DFT results

Hg substituting for Cd (site 1 of 6) in Cd8S5SeTe2 (space group Pmm2) (1 in 16) was studied in r2SCAN+rVV10 (remark: doubtful: it includes the strain energy of another functional's geometry), where its substitution energy equals 0.95 eV. A vanadium-on-Hf substitution in cubic HfFe4Al (space group #216) (1 in every 4 substituted) was studied in r2SCAN meta-GGA (remark: doubtful), where its substitution energy equals 0.46 eV. Within DFT (PBEsol), a Ge-on-Al substitution in cubic Cu3Al (space group #223) (1 in every 8 substituted) is found to have a substitution energy of 0.41 eV. An Al-on-Ge substitution (site 2 of 3) in orthorhombic Y2Pt3NiGe4 (space group #21) (1 in every 12 substituted) was studied in WC (remark: doubtful: it includes the strain energy of another functional's geometry), where its substitution energy equals -0.82 eV. Within OFR2, Ti substituting for Hf (11-fold site) in Hf2Ge (space group P-62m) (1 in 18) (remark: doubtful: it includes the strain energy of another functional's geometry) is found to have a substitution energy of 0.39 eV. A Sn-on-In substitution in orthorhombic Ag2BiInS4 (space group #31) (1 in every 4 substituted) was studied in AM05 (remark: doubtful: it includes the strain energy of another functional's geometry), where its substitution energy equals 0.90 eV. An As-on-N substitution in monoclinic Zr4BN2 (space group #11) (1 in every 8 substituted) was studied in r2SCAN meta-GGA, where its substitution energy equals 3.32 eV. Sc substituting for W in WP2 (space group Cmc21) (1 in 12) was studied in DFT (PBEsol), where its substitution energy equals -0.69 eV.